Simulation summary

K<sub>3</sub>HgNp<sub>2</sub>O<sub>9</sub> (potassium mercury neptunium oxide) (P-3m1, no. 164)
functional: hybrid DFT (HSE06)
sizes of the largest moments within atomic spheres (Np): 0.98 μB

GdMn<sub>3</sub>V<sub>4</sub>O<sub>12</sub> (gadolinium manganese vanadium oxide) (R-3, no. 148)
functional: hybrid DFT (HSE06)
sizes of the largest moments within atomic spheres (Gd): 6.98 μB
sizes of the largest moments within atomic spheres (Mn): 3.57 μB
sizes of the largest moments within atomic spheres (V): 1.48 μB

TlBiMnCl<sub>6</sub> (thallium bismuth manganese chloride) (P-31c, no. 163)
functional: hybrid DFT (HSE06)
sizes of the largest moments within atomic spheres (Mn): 4.51 μB

monoclinic ULiIBr4 (C2/m, No. 12)
functional: hybrid DFT (HSE06)
sizes of the largest moments within atomic spheres (U): 1.94 μB

NiZrF<sub>6</sub> (nickel zirconium fluoride) (Fm-3m, no. 225)
functional: hybrid DFT (HSE06)
sizes of the largest moments within atomic spheres (Ni): 1.78 μB

cobalt(III) sulfate (P-1, no. 2)
functional: hybrid DFT (HSE06)
sizes of the largest moments within atomic spheres (Co): 3.14 μB
sizes of the largest moments within atomic spheres (O): 0.11 μB

Cu<sub>2</sub>CoCrO<sub>4</sub> (copper cobalt chromium oxide) (P-3m1, no. 164)
functional: hybrid DFT (HSE06)
sizes of the largest moments within atomic spheres (Cr): 2.43 μB

Mn<sub>2</sub>Fe<sub>3</sub>Sb(PO<sub>4</sub>)<sub>6</sub> (R3, no. 146)
functional: hybrid DFT (HSE06)
sizes of the largest moments within atomic spheres (Mn): 4.35 μB
sizes of the largest moments within atomic spheres (Fe): 4.08 μB

K<sub>3</sub>Cu<sub>2</sub>MgF<sub>9</sub> (potassium copper magnesium fluoride) (P4/mmm, no. 123)
functional: hybrid DFT (HSE06)
sizes of the largest moments within atomic spheres (Cu): 0.87 μB

Ca<sub>2</sub>FeTaO<sub>6</sub> (calcium iron tantalum oxide) (P2<sub>1</sub>/m, no. 11)
functional: hybrid DFT (HSE06)
sizes of the largest moments within atomic spheres (Fe): 4.02 μB

FeV<sub>3</sub>O<sub>8</sub> (iron vanadium oxide) (C2, no. 5)
functional: hybrid DFT (HSE06)
sizes of the largest moments within atomic spheres (Fe): 3.82 μB
sizes of the largest moments within atomic spheres (V): 1.29 μB
sizes of the largest moments within atomic spheres (O): 0.10 μB

Mn<sub>3</sub>Pa<sub>2</sub>O<sub>8</sub> (manganese protactinium oxide) (C2/m, no. 12)
functional: hybrid DFT (HSE06)
sizes of the largest moments within atomic spheres (Mn): 4.25 μB

Cs<sub>2</sub>CuBr<sub>3</sub>Cl (Immm, no. 71)
functional: hybrid DFT (HSE06)
sizes of the largest moments within atomic spheres (Cu): 0.64 μB

NaAgInF<sub>6</sub> (sodium silver indium fluoride) (P4<sub>2</sub>nm, no. 102)
functional: hybrid DFT (HSE06)
sizes of the largest moments within atomic spheres (Ag): 0.66 μB

KCoVCl<sub>6</sub> (potassium cobalt vanadium chloride) (C2, no. 5)
functional: hybrid DFT (HSE06)
sizes of the largest moments within atomic spheres (Co): 2.68 μB
sizes of the largest moments within atomic spheres (V): 1.75 μB

Ni(SO<sub>4</sub>)<sub>2</sub> (R3, no. 146)
functional: hybrid DFT (HSE06)
sizes of the largest moments within atomic spheres (Ni): 1.81 μB
sizes of the largest moments within atomic spheres (O): 0.46 μB